[MACE-MPA-0 (machine-learned potential)] Hf4WIn3 (No. 123): volume of the unit cell = 168.8 Å³, number of formula units Z = 1, volume per atom = 21.10 Å³
[r2SCAN meta-GGA] KCuMnO3 (No. 15): volume of the unit cell = 325.9 Å³, number of formula units Z = 4
[r2SCAN meta-GGA] SrIn2SnO6 (R-3): volume of the unit cell (hexagonal axes) = 467.3 Å³, number of formula units Z = 3
[r2SCAN meta-GGA] Zr2ScRhCu2Al3 (Amm2): volume of the unit cell (18 atoms) = 302.6 Å³
[r2SCAN+rVV10] Pb2ZnMoO6 (No. 8): volume of the unit cell = 265.4 Å³, number of atoms in the cell = 20, volume per atom = 13.27 Å³
[r2SCAN meta-GGA] BeHg2Te3 (No. 156): volume of the unit cell (6 atoms) = 186.3 Å³
[DFT (PBE)] InAl2As3 (No. 119): volume of the unit cell (12 atoms) = 304.6 Å³
[PET-MAD-S 1.6 (machine-learned potential)] YAlWO6 (No. 149): volume of the unit cell = 105.6 Å³, number of atoms in the cell = 9
[PBEsol+D3(BJ)] aluminate sodalite Sr4Al6O12S: volume of the unit cell (Z = 2) = 784.2 Å³
[DFT (PBEsol)] In3Ga2AlAs6 (No. 156): volume of the unit cell = 610.0 Å³, number of formula units Z = 2, volume per atom = 25.42 Å³
[DFT (PBEsol)] ZrIrNiSn (No. 160): volume of the unit cell (hexagonal axes) = 195.7 Å³, number of formula units Z = 3
[DFT (PBEsol)] HfNb2MoN4 (No. 10): volume of the unit cell = 85.12 Å³, number of atoms in the cell = 8
[r2SCAN+rVV10] La2SiO4(SO4) (No. 82): volume of the unit cell = 297.4 Å³, number of formula units Z = 2, volume per atom = 12.39 Å³
[PET-MAD-S 1.6 (machine-learned potential)] NbW (No. 65): volume of the unit cell = 67.67 Å³, number of atoms in the cell = 4
[DFT (PBE)] CeTcSi2 (P-1): volume of the unit cell = 297.1 Å³, number of formula units Z = 4
[r2SCAN meta-GGA] Sr2TiGeO6 (Fm-3m): volume of the unit cell = 457.3 Å³, number of formula units Z = 4